compound	symmetry	method	result
Sb17S27	P1	r²SCAN+rVV10	DOS(E_F) (with SOC) 0.22 per eV per atom
Na3 Te6 Ti2 Y1	C2/m, no. 12	r²SCAN+rVV10	DOS(E_F) (with SOC) 0.11 per eV per atom
Al3 W1	C2/m, no. 12	r2SCAN	DOS(E_F) (with SOC) 0.04 per eV per atom; cohesive energy per atom with spin-orbit coupling (SOC) 4.78 eV atom⁻¹
AgSbSe3	C2/m	r²SCAN+rVV10	DOS(E_F) (with SOC) 0.57 per eV per atom